DFT results

According to r2SCAN+SOC, holes in As4CdGeIn2 in I-42m (remark: The undoped crystal's own electrons and holes change the coefficient by 10 μV/K or more up to 10¹⁸ per cm³ at 300 K, up to 10¹⁹ at 600 K and up to 10¹⁹ at 900 K, and the second set's often at heavier doping and lower temperature too. Those values, of which some even have their sign reversed, hang on the gap, and on giving electrons and holes the same relaxation time. r2SCAN usually makes a gap too narrow. HSE06 gives these bands a gap of 0.44 eV) has a highest power factor over relaxation time (300 K) of 7.7 ×10¹⁰ W/(m K² s), a highest power factor over relaxation time (600 K) of 27 ×10¹⁰ W/(m K² s) and a highest power factor over relaxation time (900 K) of 51 ×10¹⁰ W/(m K² s). According to r2SCAN+SOC, holes in BRh3Zr in Pm-3m (remark: The undoped crystal's own electrons and holes change the coefficient by 10 μV/K or more up to 10²⁰ per cm³ at 300 K, up to 10²⁰ at 600 K and up to 10²¹ at 900 K, and the second set's often at heavier doping and lower temperature too. Those values, of which some even have their sign reversed, hang on the overlap, and on giving electrons and holes the same relaxation time. r2SCAN can close a real gap. HSE06 gives these bands no gap) has a highest power factor over relaxation time (300 K) of 22 ×10¹⁰ W/(m K² s), a highest power factor over relaxation time (600 K) of 51 ×10¹⁰ W/(m K² s) and a highest power factor over relaxation time (900 K) of 66 ×10¹⁰ W/(m K² s). At the r2SCAN+SOC level, electron transport in As2CaSr in P-62m (remark: The undoped crystal's own electrons and holes change the coefficient by 10 μV/K or more up to 10¹⁸ per cm³ at 300 K, up to 10¹⁹ at 600 K and up to 10²⁰ at 900 K, and the second set's often at heavier doping and lower temperature too. Those values hang on the gap, and on giving electrons and holes the same relaxation time. r2SCAN usually makes a gap too narrow. HSE06 gives these bands a gap of 0.57 eV) shows a highest power factor over relaxation time (300 K) of 45 ×10¹⁰ W/(m K² s), a highest power factor over relaxation time (600 K) of 73 ×10¹⁰ W/(m K² s) and a highest power factor over relaxation time (900 K) of 98 ×10¹⁰ W/(m K² s). According to HSE06+SOC, holes in BaCaAs2O7 in P-1 (remark: The holes are so heavy that they may hop rather than move in bands, which the calculation assumes) has a highest power factor over relaxation time (300 K) of 7.2 ×10¹⁰ W/(m K² s), a highest power factor over relaxation time (600 K) of 7.9 ×10¹⁰ W/(m K² s) and a highest power factor over relaxation time (900 K) of 7.9 ×10¹⁰ W/(m K² s). According to r2SCAN+SOC, holes in Se2Sr3Te in P-3m1 has a highest power factor over relaxation time (300 K) of 3.2 ×10¹⁰ W/(m K² s), a highest power factor over relaxation time (600 K) of 7.8 ×10¹⁰ W/(m K² s) and a highest power factor over relaxation time (900 K) of 14 ×10¹⁰ W/(m K² s). At the HSE06+SOC level, holes in Ba4Nb2TeO12 in R3m (remark: The holes are so heavy that they may hop rather than move in bands, which the calculation assumes) shows a highest power factor over relaxation time (300 K) of 20 ×10¹⁰ W/(m K² s), a highest power factor over relaxation time (600 K) of 25 ×10¹⁰ W/(m K² s) and a highest power factor over relaxation time (900 K) of 25 ×10¹⁰ W/(m K² s). According to r2SCAN+SOC, holes in InS5ScSr2 in Cmc2_1 has a highest power factor over relaxation time (with a coefficient of at least 100 microvolt per K, 300 K) of 4.7 ×10¹⁰ W/(m K² s). According to r2SCAN+SOC, electron transport in Li2NbO3 in C2/m (remark: The undoped crystal's own electrons and holes change the coefficient by 10 μV/K or more up to 10¹⁸ per cm³ at 600 K and up to 10¹⁹ at 900 K, and the second set's often at heavier doping and lower temperature too. Those values hang on the gap, and on giving electrons and holes the same relaxation time. r2SCAN usually makes a gap too narrow. HSE06 gives these bands a gap of 1.64 eV) has a highest power factor over relaxation time (300 K) of 11 ×10¹⁰ W/(m K² s), a highest power factor over relaxation time (600 K) of 21 ×10¹⁰ W/(m K² s) and a highest power factor over relaxation time (900 K) of 26 ×10¹⁰ W/(m K² s). According to r2SCAN+SOC, electron transport in lanthanum zirconate pyrochlore has a highest power factor over relaxation time (with a coefficient of at least 100 microvolt per K, 300 K) of 4.0 ×10¹⁰ W/(m K² s). At the r2SCAN+SOC level, electron transport in NO3Sr2Ta in Cmcm shows a highest power factor over relaxation time (300 K) of 9.5 ×10¹⁰ W/(m K² s), a highest power factor over relaxation time (600 K) of 18 ×10¹⁰ W/(m K² s) and a highest power factor over relaxation time (900 K) of 26 ×10¹⁰ W/(m K² s). At the r2SCAN+SOC level, holes in AgTe2Y in P-42_1m (remark: The undoped crystal's own electrons and holes change the coefficient by 10 μV/K or more up to 10¹⁸ per cm³ at 900 K, and the second set's often at heavier doping and lower temperature too. Those values hang on the gap, and on giving electrons and holes the same relaxation time. r2SCAN usually makes a gap too narrow. HSE06 gives these bands a gap of 1.38 eV) shows a highest power factor over relaxation time (300 K) of 6.1 ×10¹⁰ W/(m K² s), a highest power factor over relaxation time (600 K) of 23 ×10¹⁰ W/(m K² s) and a highest power factor over relaxation time (900 K) of 47 ×10¹⁰ W/(m K² s). At the HSE06+SOC level, electron transport in CaInNbO5 in C2/c shows a highest power factor over relaxation time (with a coefficient of at least 100 microvolt per K, 300 K) of 3.0 ×10¹⁰ W/(m K² s). According to HSE06+SOC, holes in Ag3BiS3 in R3c has a highest power factor over relaxation time (300 K) of 3.0 ×10¹⁰ W/(m K² s), a highest power factor over relaxation time (600 K) of 8.2 ×10¹⁰ W/(m K² s) and a highest power factor over relaxation time (900 K) of 14 ×10¹⁰ W/(m K² s). At the HSE06+SOC level, holes in strontium lanthanum aluminate in I4mm shows a highest power factor over relaxation time (300 K) of 27 ×10¹⁰ W/(m K² s), a highest power factor over relaxation time (600 K) of 51 ×10¹⁰ W/(m K² s) and a highest power factor over relaxation time (900 K) of 63 ×10¹⁰ W/(m K² s). According to HSE06+SOC, holes in Ag2CdS3SeSi in Cm has a highest power factor over relaxation time (300 K) of 11 ×10¹⁰ W/(m K² s), a highest power factor over relaxation time (600 K) of 24 ×10¹⁰ W/(m K² s) and a highest power factor over relaxation time (900 K) of 35 ×10¹⁰ W/(m K² s). According to HSE06+SOC, holes in RuSbS in P21/c has a highest power factor over relaxation time (with a coefficient of at least 100 microvolt per K, 300 K) of 15 ×10¹⁰ W/(m K² s).